Simulation summary

potassium telluride (K2Te) (Fm-3m, cubic) / DFT-r2SCAN / conventional cell volume (Z = 4): 548.6 Å³ / volume per atom: 45.71 Å³
CaBi2ZrO6 (R3, rhombohedral) / MACE-MPA-0+D3(BJ) (machine-learned potential) / conventional cell volume (hexagonal axes): 456.8 Å³ / number of formula units Z: 3
L12 FeNi3 (Pm-3m, cubic) / SevenNet-0 (machine-learned potential) / conventional cell volume: 44.16 Å³ / number of formula units Z: 1
CsNbPo3 (P63/mmc, hexagonal) / r2SCAN+rVV10 / conventional cell volume: 371.8 Å³ / number of formula units Z: 2 / volume per atom: 37.18 Å³
BaPdCl4 (Pbcn, orthorhombic) / r2SCAN+rVV10 / conventional cell volume: 636.7 Å³ / number of atoms in the cell: 24
tetragonal strontium dicarbide / SCAN / conventional cell volume (6 atoms): 112.3 Å³ / volume per atom: 18.72 Å³
LaRhGeO (P4/nmm) / DFT-r2SCAN / conventional cell volume: 147.7 Å³ / number of formula units Z: 2
cubic yttrium oxyfluoride (F-43m, cubic) / DFT-r2SCAN / conventional cell volume: 156.0 Å³ / number of formula units Z: 4
InGaAlP3 (P3m1) / GFN1-xTB (tight binding) / conventional cell volume (Z = 1): 139.3 Å³ / volume per atom: 23.21 Å³
α-beryllia / SG4 / conventional cell volume: 27.40 Å³ / number of atoms in the cell: 4 / volume per atom: 6.851 Å³
Cs2K2OAt2 (I4/mmm, tetragonal) / DFT-PBEsol / conventional cell volume (Z = 2): 569.9 Å³ / volume per atom: 40.71 Å³
Cs2Na2OAt2 (I4/mmm, tetragonal) / DFT (LDA) / conventional cell volume: 475.9 Å³ / number of atoms in the cell: 14 / volume per atom: 33.99 Å³
cesium monoantimonide (CsSb) (P212121, orthorhombic) / r2SCAN+rVV10 / conventional cell volume (Z = 8): 740.2 Å³
K2CoTiO4 (I-4, tetragonal) / r2SCAN+U / conventional cell volume (Z = 2): 253.6 Å³ / volume per atom: 15.85 Å³
Mn3Co3Ga2 (Pmmm) / DFT-r2SCAN / conventional cell volume: 102.1 Å³ / number of atoms in the cell: 8 / volume per atom: 12.76 Å³
Li2YScSe4 (P2/m) / SevenNet-0 (machine-learned potential) / conventional cell volume (Z = 1): 177.6 Å³ / volume per atom: 22.20 Å³